Crystal  Symmetry  System  Method  Result
tetragonal Cs1 Mn1 Sb2  I4/mmm  -  DFT-r2SCAN  density 5.08 g/cm³; energy above competing phases 49 meV/atom; cohesive energy 2.63 eV/atom; states at Fermi level 0.40 per eV per atom
monoclinic I1 Se1 V1  P2₁/m  double counting: following, kelvin: 600  PBEsol+DMFT at 600 K, paramagnetic  paramagnet's gap by DMFT 0.0 eV; mass enhancement by DMFT 4.4; electronic heat capacity coefficient γ by DMFT, per formula unit 49.2 mJ/(mol K²); paramagnet's largest lasting local moment along one axis by DMFT 2.0 μB; largest instantaneous local moment along one axis by DMFT 2.47 μB